## GaAuYMg (space group F-43m, no. 216)
GGA-PBEsol results
formation energy: -0.7 eV per atom

## kuksite (Pb3Zn3TeO14P2), n-type carriers
r2SCAN + SOC results
highest power factor over relaxation time (300 K): 3.0 ×10¹⁰ W/(m K² s)
highest power factor over relaxation time (600 K): 8.1 ×10¹⁰ W/(m K² s)
highest power factor over relaxation time (900 K): 14 ×10¹⁰ W/(m K² s)

## Pt2Mg2Ba (space group I4/mmm, no. 139)
r²SCAN results
states at the Fermi level: 0.35 per eV per atom

## La4N2S3 (space group Pnnm, no. 58)
r2SCAN + SOC results
undoped Seebeck coefficient (a, 900 K): -333 μV/K
undoped Seebeck coefficient (b, 900 K): -862 μV/K
undoped Seebeck coefficient (c, 900 K): 99 μV/K